DFT results

At the r²SCAN+U with the gap of HSE06, with independent particles level, MnFe$_{2}$O$_{4}$ (manganese iron oxide) (space group Imma) shows an Im(ñ) of the film at 248 nm of 1.04 and a Re(ñ) of the film at 248 nm of 2.45.